MACE-MPA-0 (machine-learned potential) predicts that orthorhombic barium yttrium sodium selenide (BaYNaSe₃) in #63 has a cell volume V (Z = 4) of 691.4 Å³.
r²SCAN predicts that LiBaMg in Imma has a cell volume V (12 atoms) of 417.8 Å³.
PET-OMat-S (machine-learned potential) predicts that Ge3As4 in Fd-3m has a cell volume V of 1294 Å³, a number of atoms in the cell of 56 and a volume per atom of 23.10 Å³.
GGA-PBEsol gives alpha-NaFeO2-type SrHfN₂ a cell volume V (hexagonal axes) of 167.6 Å³ and a number of atoms in the cell of 12.
DFT-LDA predicts that monoclinic lead zirconium titanium oxide (Pb₃ZrTi₂O₉) in #8 has a cell volume V (Z = 2) of 380.4 Å³.
r2SCAN+rVV10 gives tetragonal cesium cadmium tin telluride (Cs₂CdSnTe₄) in #121 a cell volume V of 623.7 Å³ and a number of formula units Z of 2.
r²SCAN gives tetragonal LiGeBO₄ in #82 a cell volume V of 139.7 Å³, a number of formula units Z of 2 and a volume per atom of 9.980 Å³.
GGA-PBEsol predicts that tetragonal barium cadmium antimonide (BaCdSb₂) in #139 has a cell volume V (16 atoms) of 512.2 Å³.
GGA-PBEsol predicts that Co3Ag4Cu in P2/m has a cell volume V (8 atoms) of 110.4 Å³.
HSE predicts that trigonal barium lead tin oxide (Ba₃PbSn₂O₉) in #164 has a cell volume V of 217.8 Å³ and a number of atoms in the cell of 15.
GGA-PBE gives hexagonal GeHfO₄ in #186 a cell volume V (Z = 2) of 308.1 Å³.
optB88-vdW gives orthorhombic indium aluminum phosphide (InAlP₂) in #25 a cell volume V (12 atoms) of 280.5 Å³.
PET-OMAD-S (machine-learned potential) gives cubic calcium copper antimonide (CaCuSb) in #216 a cell volume V of 266.5 Å³ and a number of formula units Z of 4.
GGA-PBEsol gives cubic lithium iridium antimonide (LiIrSb) in #216 a cell volume V of 220.1 Å³ and a number of atoms in the cell of 12.
r2SCAN+rVV10 gives rhombohedral Sr₇TeI₁₂ in #148 a cell volume V (hexagonal axes, 60 atoms) of 2777 Å³.
PET-OMat-S (machine-learned potential) gives tetragonal Gd₂SiMoO₈ in #82 a cell volume V of 294.7 Å³ and a number of atoms in the cell of 24.
MACE-MPA-0 (machine-learned potential) gives monoclinic BeSiCO in #6 a cell volume V (Z = 2) of 75.28 Å³.
r²SCAN predicts that cubic cerium nitride (CeN) in #225 has a cell volume V of 127.9 Å³, a number of formula units Z of 4 and a volume per atom of 15.99 Å³.
r²SCAN gives tetragonal cesium potassium copper fluoride (CsKCu₄F₁₂) in #119 a cell volume V (36 atoms) of 522.7 Å³.
r2SCAN-L gives L21 NbRu₂Al a cell volume V of 235.3 Å³ and a number of formula units Z of 4.
r²SCAN gives monoclinic sodium vanadium oxide (NaVO₃) in #7 a cell volume V of 113.2 Å³, a number of formula units Z of 2 and a volume per atom of 11.32 Å³.
rVV10 predicts that orthorhombic molybdenum tantalum sulfide (MoTaS₄) in #59 has a cell volume V of 231.8 Å³ and a number of formula units Z of 2.
MACE-MPA-0 (machine-learned potential) gives orthorhombic CsRbCd₂SbAs in #44 a cell volume V (24 atoms) of 847.0 Å³ and a volume per atom of 35.29 Å³.
PET-OMAD-S+D3(BJ) (machine-learned potential) gives orthorhombic Mg₂CdS₂Te in #36 a cell volume V (Z = 4) of 606.2 Å³ and a volume per atom of 25.26 Å³.
PET-OMat-S (machine-learned potential) predicts that Ba4Zn2BiSb3 in Cm has a cell volume V (20 atoms) of 759.0 Å³ and a volume per atom of 37.95 Å³.
MACE-MPA-0 (machine-learned potential) predicts that orthorhombic beryllium mercury zinc sulfide (BeHgZnS₃) in #44 has a cell volume V of 240.5 Å³, a number of atoms in the cell of 12 and a volume per atom of 20.04 Å³.
HSE gives monoclinic lithium zinc tin selenide (Li₂ZnSnSe₄) in #7 a cell volume V (16 atoms) of 400.0 Å³.
HSE06+D3 predicts that hexagonal erbium silicide (ErSi₂) in #191 has a cell volume V of 52.44 Å³, a number of formula units Z of 1 and a volume per atom of 17.48 Å³.
r²SCAN predicts that monoclinic zirconium aluminum sulfide (Zr₆Al₂S) in #14 has a cell volume V of 380.2 Å³, a number of formula units Z of 2 and a volume per atom of 21.12 Å³.
r2SCAN+rVV10 gives L11 PtCu in R-3m a cell volume V (hexagonal axes) of 80.70 Å³ and a number of formula units Z of 3.
r²SCAN gives cubic radium niobium molybdenum oxide (Ra₂NbMoO₆) in #225 a cell volume V (40 atoms) of 569.2 Å³.
SG4 predicts that rhombohedral In₂Al₃As₂Sb₃ in #160 has a cell volume V (hexagonal axes) of 858.1 Å³, a number of formula units Z of 3 and a volume per atom of 28.60 Å³.